Calculations on CrMoWTa (space group F-43m, No. 216) with r²SCAN yield an unscreened Drude plasma frequency ħω_p of 6.36 eV, an energy of the lowest plasmon mode of 15.69 eV, a solar absorptance of an opaque sample of 37 %, a luminous transmittance T_lum for a 10 nm thin film of 17 % and a mean imaginary part of the interband dielectric function from 800 to 2500 nm of 38.
Calculations on CdSrP4O12 (space group P21/c, No. 14) with r²SCAN yield a volume per atom of 13.2 Å³/atom.
Calculations on LaTeF (space group P63/mmc, No. 194) with r²SCAN + SOC (remark: The undoped crystal's own electrons and holes change the coefficient by 10 μV/K or more up to 10¹⁸ per cm³ at 900 K, and the second set's often at heavier doping and lower temperature too. Those values hang on the gap, and on giving electrons and holes the same relaxation time. r2SCAN usually makes a gap too narrow. HSE06 gives these bands a gap of 1.36 eV) yield an intrinsic S at 600 K of -216 μV/K and an intrinsic S at 900 K of -162 μV/K.
Calculations on Y2RhSb (space group P21/m) with r²SCAN yield a DOS(E_F) of 0.20 per eV per atom.
Calculations on PuBrF2 (space group Cmcm, No. 63) with r²SCAN+U yield a site-resolved magnetic moment (Pu) of 4.51 μ_B.
With HSE, we obtain for CrBa2SbO6 (space group Fm-3m, No. 225) a lowest zone-center optical phonon frequency (negative if imaginary) of 131.1 1/cm.
Calculations on In2SrI4 (space group C2/m, No. 12) with HSE yield a calculated minimum direct band gap of 3.298 eV.
With r²SCAN, we obtain for ZrMg2O4 (space group C2/m, No. 12) a band gap pressure coefficient of 17.5 meV/GPa, a calculated band gap volume deformation potential of -2.40 eV, a calculated dE_g^dir/d ln V of -2.40 eV and a bulk modulus (K) of 138 GPa.